{"formula": "K2ZnSiTe4", "sg": "I-42m", "xc": "r2SCAN+rVV10", "volume of the conventional unit cell (Z = 2) [Å³]": 497.1, "volume per atom [Å³]": 31.07}
{"formula": "MgPdTe", "sg": "F-43m", "xc": "r2SCAN+rVV10", "volume of the conventional unit cell (Z = 4) [Å³]": 254.3, "volume per atom [Å³]": 21.19}
{"formula": "rhombohedral SbI3", "xc": "PBE0", "volume of the conventional unit cell (hexagonal axes, 24 atoms) [Å³]": 1209}
{"formula": "CoTi2Te4", "sg": "C2/m", "xc": "r2SCAN", "unit cell volume (14 atoms) [Å³]": 314.0}
{"formula": "MnAl2S2Se2", "sg": "P1", "xc": "PET-OMat-S (machine-learned potential)", "conventional cell volume (7 atoms) [Å³]": 166.7}
{"formula": "Al2S3", "sg": "I41md", "xc": "HSE06", "unit cell volume [Å³]": 483.1, "number of formula units Z": 4, "volume per atom [Å³]": 24.15}
{"formula": "Cu4Bi2O", "sg": "I4/mmm", "xc": "r2SCAN+rVV10", "unit cell volume [Å³]": 222.5, "number of atoms in the cell": 14}
{"formula": "alpha-cristobalite SiO2", "sg": "P41212", "xc": "LDA", "volume of the conventional unit cell [Å³]": 166.1, "number of atoms in the cell": 12}
{"formula": "MnNi3F8", "sg": "P2/m", "xc": "PET-OMat-S (machine-learned potential)", "cell volume [Å³]": 144.6, "number of atoms in the cell": 12}
{"formula": "Cu7Si", "sg": "Fm-3m", "xc": "r2SCAN+SOC", "unit cell volume (Z = 4) [Å³]": 368.3, "volume per atom [Å³]": 11.51}
{"formula": "SrCaO2", "sg": "Pmmn", "xc": "r2SCAN+rVV10", "volume of the conventional unit cell [Å³]": 122.5, "number of formula units Z": 2}
{"formula": "Sc4InBAs6", "sg": "P3m1", "xc": "r2SCAN", "unit cell volume [Å³]": 295.1, "number of formula units Z": 1}
{"formula": "C6H8NO3P", "sg": "P21", "xc": "r2SCAN+rVV10", "volume of the conventional unit cell [Å³]": 357.2, "number of formula units Z": 2, "volume per atom [Å³]": 9.400}
{"formula": "Ca3Mn2O5", "sg": "Immm", "xc": "HSE06", "unit-cell volume [Å³]": 249.4, "number of formula units Z": 2}
{"formula": "ScHfMo4", "sg": "F-43m", "xc": "optB88-vdW", "conventional cell volume [Å³]": 435.0, "number of formula units Z": 4}
{"formula": "Pt", "sg": "I4/mmm", "xc": "r2SCAN", "unit cell volume [Å³]": 31.02, "number of atoms in the cell": 2}
{"formula": "K2Ge2TaNbO10", "sg": "P-1", "xc": "r2SCAN", "unit-cell volume (32 atoms) [Å³]": 430.7}
{"formula": "Pd16ZnSi15", "sg": "Cm", "xc": "r2SCAN", "unit cell volume (64 atoms) [Å³]": 944.0, "volume per atom [Å³]": 14.75}
{"formula": "YZn3", "sg": "Pm-3m", "xc": "HSE06", "cell volume (Z = 1) [Å³]": 78.72, "volume per atom [Å³]": 19.68}
{"formula": "LuBiAl2O6", "sg": "P4/mmm", "xc": "MACE-MPA-0+D3(BJ) (machine-learned potential)", "unit-cell volume (Z = 1) [Å³]": 102.2, "volume per atom [Å³]": 10.22}
{"formula": "La5YIn2N2", "sg": "I4/mmm", "xc": "r2SCAN", "unit cell volume (Z = 2) [Å³]": 527.2, "volume per atom [Å³]": 26.36}
{"formula": "LaTe3S", "sg": "P4/nmm", "xc": "r2SCAN+rVV10", "unit cell volume (Z = 2) [Å³]": 299.4}
{"formula": "SrNi2ZnF8", "sg": "Cmmm", "xc": "HSE06", "volume of the unit cell [Å³]": 317.6, "number of formula units Z": 2, "volume per atom [Å³]": 13.23}
{"formula": "SnGe3S2Se2", "sg": "Pm", "xc": "rev-vdW-DF2", "unit cell volume [Å³]": 185.5, "number of atoms in the cell": 8}
{"formula": "Nb3Mo2Cu", "sg": "Cmmm", "xc": "r2SCAN", "volume of the unit cell (24 atoms) [Å³]": 390.6}
{"formula": "La3Y2Ge3", "sg": "P63/mcm", "xc": "r2SCAN", "volume of the unit cell (16 atoms) [Å³]": 453.8, "volume per atom [Å³]": 28.36}
{"formula": "K5NiSi2O8", "sg": "Cc", "xc": "r2SCAN+U", "volume of the conventional unit cell (64 atoms) [Å³]": 1100}
{"formula": "CuAg3Au4O8", "sg": "Pm", "xc": "rev-vdW-DF2", "conventional cell volume [Å³]": 231.1, "number of formula units Z": 1}
{"formula": "BaPbTi2O6", "sg": "Pmm2", "xc": "r2SCAN+rVV10", "unit-cell volume (Z = 1) [Å³]": 125.9}
{"formula": "BaSrSc4In2Ga2", "sg": "Amm2", "xc": "r2SCAN+rVV10+SOC", "unit cell volume (20 atoms) [Å³]": 555.5}
{"formula": "ordered Sn0.5Ge0.5", "sg": "F-43m", "xc": "GFN1-xTB (tight binding)", "cell volume V (8 atoms) [Å³]": 226.2, "volume per atom [Å³]": 28.28}
{"formula": "ZrTa2B2C", "sg": "Cmmm", "xc": "r2SCAN", "unit cell volume [Å³]": 143.9, "number of formula units Z": 2}